DFT results

hexagonal Sb5Sm3Ti (P63/mcm)
functional: Meep, on r2SCAN
extinction ratio of the wire grid at 365 nm: 31.2 dB
wire-grid polarizer transmittance at 365 nm: 65 %

Hf2Ti3Co2Pd13 (P4/mmm), double counting: fixed, bands: pbesol, kelvin: 600
functional: PBEsol+DMFT at 600 K with a fixed double counting
relative DMFT spectral weight of the magnetic ions at the poorer gap edge (taken as 0 for no gap or a gap set by a wide band): 0.00 %

Sr3Ca2Pt2 (C2/m)
functional: r2SCAN meta-GGA
colour parameter L*: 82
CIE a*: -4
b* value: 21
CIELAB chroma C*: 22

rhombohedral Ag3S3Y (R-3)
functional: r2SCAN meta-GGA
maximum phonon frequency: 310 cm-1
average phonon frequency: 140 cm-1
first-moment Debye temperature: 269 K
width of the largest phonon bandgap: 36 cm-1
vibrational energy at 0 K: 26.1 meV per atom
mass-specific isochoric heat capacity at 298 K: 0.326 kJ/(kg K)

zinc-blende ZnSe (F-43m), Cl on Se's site next to a vacancy of Se
functional: HSE06 hybrid DFT
remark: the host may rearrange around Cl_Se–v_Se(0)
pair binding energy (positive means attraction) for neutral pair from neutral constituents: 0.63 eV

rhombohedral MgSe6SiY2 (R-3)
functional: DFT (PBEsol)
directionally averaged hole effective mass (harmonic mean): 0.228 mₑ

orthorhombic AlInO3 (Pnma)
functional: r2SCAN meta-GGA
V/N: 10 Å^3/atom

NdRu2Ge2 (I4/mmm)
functional: r2SCAN meta-GGA
Im ε_inter at ħω = 0.5 eV: 31
Im ε_inter at ħω = 0.75 eV: 30
Im ε_inter at ħω = 1 eV: 16
Im ε_inter at ħω = 1.25 eV: 12
Im ε_inter at ħω = 1.5 eV: 11
Im ε_inter at ħω = 2 eV: 16

tetragonal Ba2RhSn4Zn3 (P-4m2)
functional: r2SCAN meta-GGA
ρ × λ (worst axis): 46.2 ×10⁻¹⁶ Ω m²

monoclinic Cr2CuNiO8 (C2/m)
functional: r2SCAN+U
remark: has imaginary modes
phonon ω_min (imaginary modes negative): -116 cm-1
maximum phonon frequency: 1014 cm-1
highest long-wavelength LO phonon frequency ωLO: 1014 cm-1

TiW3(PO4)6 (P1)
functional: r2SCAN+U
net magnetization: 0.0 μ_B/atom

rutile (titanium dioxide), H_i–Mg_Ti center
functional: HSE06 hybrid DFT
remark: sensitive to the host's soft mode; the host may rearrange around Mg_Ti–H_i(+2); shallow levels aren't counted
q_max (most positive stable charge): 2 e

trigonal Cd2Na14O9 (P-3), Co_Cd center, in the growth that favours it most
functional: r2SCAN with HSE06 band edges
defect formation energy of the +2 charge state for EF at the valence band edge: -2.46 eV
defect formation energy of the +1 charge state for EF at the valence band edge: -1.78 eV
defect formation energy of the 0 charge state for EF at the valence band edge: 0.28 eV

tetragonal Bi2OS2 (001) covered by L12 Ni3Si (100)
functional: r2SCAN+rVV10
minimum interfacial distance: 2.15 Å

triclinic C4H12BKO12Sr (P1)
functional: r2SCAN+rVV10 and r2SCAN
remark: signs depend on the cell's orientation
e11: 0.05 C/m2
e12: -0.13 C/m2
e13: 0.21 C/m2
e14: -0.10 C/m2
e15: -0.13 C/m2
e16: -0.09 C/m2

La2CoGeO6 (P21/c), at 600 K
functional: r2SCAN+U
lattice thermal conductivity along the a axis within a single 100 nm grain: 2.2 W/m-K
phonon thermal conductivity in the b direction inside one 100 nm grain: 1.9 W/m-K
single-grain lattice thermal conductivity κl (c axis, 100 nm grain): 2.0 W/m-K

tetragonal As4BaNi2 (I4/mmm)
functional: r2SCAN meta-GGA
bandwidth of hyperbolic dispersion: 0.00 eV
mean ε2 over 800–2500 nm (interband only, no Drude term): 21

tetragonal BiCaNSr2 (P4/mmm), at 300 K
functional: r2SCAN+rVV10
frequency at 50% cumulative lattice thermal conductivity for 100 nm grains: 87 cm-1
frequency at 90% cumulative lattice thermal conductivity for 100 nm grains: 315 cm-1

rhombohedral Bi2PtS (R-3m)
functional: r2SCAN meta-GGA
Im ε_inter at ħω = 3 eV: 17
Im ε_inter at ħω = 5 eV: 4.0

orthorhombic Cu4NiZn3 (Immm)
functional: r2SCAN meta-GGA
optical reflectivity R at 450 nm: 54 %
optical reflectivity R at 550 nm: 69 %
optical reflectivity R at 633 nm: 71 %
optical reflectivity R at 650 nm: 72 %

triclinic AuBr6Cs (P-1)
functional: r2SCAN+rVV10
C44: 8.5 GPa
C55: 9.6 GPa
C66: 7.0 GPa
C14: 2.6 GPa
C15: -0.5 GPa
C16: -0.2 GPa

cubic F6LiRb2V (Fm-3m)
functional: r2SCAN+U
saturation magnetization: 0.17 T

hexagonal Mn2Ni6O18PbTe3 (P63/m)
functional: r2SCAN+U
electron occupation of the 2p subshell per oxygen atom: 5.1
barycentre of the filled part of the O 2p band referenced to the valence band edge Ev: -3.37 eV

trigonal CrO6TeTm (P-31c)
functional: r2SCAN+U
average Bader volume per Tm atom: 12.6 Å3
average Bader volume per Cr atom: 7.6 Å3
average Bader volume per Te atom: 8.3 Å3
average Bader volume per O atom: 13.1 Å3